First-principles data

Formula & Space group & Functional & Lowest principal plasma energy [eV] & Principal plasma energy ratio ħω_p,mid/ħω_p,max & Solar absorption efficiency of a flat surface [%] & Plasmonic FOM (−Re ε/Im ε) at 555 nm & Reflectivity at 555 nm [%] \\
\hline
Mg$_9$GaO$_8$ & P$\bar{3}$m1 & r2SCAN & 0.00 & 1 & 58 & 0.00 & 35 \\